DFT results

Q: What does DFT (LDA) give for Ge3C (space group No. 44) (remark: doubtful: it includes the strain energy of another functional's geometry)?
A: The formation energy is 0.4 eV per atom.

Q: What does r2SCAN+rVV10 give for Sr11P10 (space group I4/mmm)?
A: The formation energy is -1.2 eV per atom.

Q: What does r2SCAN+rVV10 give for AlSb3Se6 (space group No. 11)?
A: The formation energy is -0.4 eV per atom.

Q: What does DFT-r2SCAN give for indium gallium aluminum arsenide (In3GaAl2As6) (space group No. 8)?
A: The formation energy is -0.5 eV per atom.

Task: estimate the DFT-r2SCAN result for TiNiRhSn intermetallic (space group No. 216).
Answer: formation energy -0.5 eV per atom

Task: estimate the DFT-r2SCAN result for PdSO4 (space group No. 15).
Answer: formation energy -1.1 eV per atom

Task: estimate the DFT-r2SCAN result for YTiNi intermetallic (space group No. 129).
Answer: formation energy -0.3 eV per atom

Q: What does DFT-r2SCAN give for lanthanum ruthenium palladium germanide (La3Ru2Pd2Ge4) (space group No. 71)?
A: The formation energy is -0.9 eV per atom.